DFT results

Compound & Symmetry & Theory & Result \\
\hline
rutile TiO2 & P42/mnm & LDA & cell volume V 60.63 Å³; number of atoms in the cell 6; volume per atom 10.11 Å³ \\
monoclinic Pb2PtI6 & C2/m & r²SCAN+rVV10 & conventional cell volume (18 atoms) 747.2 Å³ \\